{"compound": "MgHg4S5", "space_group": "I-4m2", "method": "r2SCAN+rVV10 and r2SCAN", "strongest infrared line [cm-1]": 182, "strongest infrared line's intensity [km/mol]": 2037, "total infrared intensity [km/mol]": 4181, "highest polar longitudinal frequency [cm-1]": 368}
{"compound": "MgBeTe2", "space_group": "Pmn2_1", "method": "r2SCAN+rVV10 and r2SCAN", "strongest infrared line [cm-1]": 382, "strongest infrared line's intensity [km/mol]": 366, "total infrared intensity [km/mol]": 1441, "highest polar longitudinal frequency [cm-1]": 475}
{"compound": "FeRhTeO6", "space_group": "P4_2nm", "method": "r2SCAN+U and HSE06", "strongest infrared line [cm-1]": 634, "strongest infrared line's intensity [km/mol]": 2001, "total infrared intensity [km/mol]": 7278, "highest polar longitudinal frequency [cm-1]": 752}
{"compound": "MnThSe3", "space_group": "Cmcm", "method": "r2SCAN and PBEsol+U", "strongest infrared line [cm-1]": 125, "strongest infrared line's intensity [km/mol]": 496, "total infrared intensity [km/mol]": 1657, "highest polar longitudinal frequency [cm-1]": 256}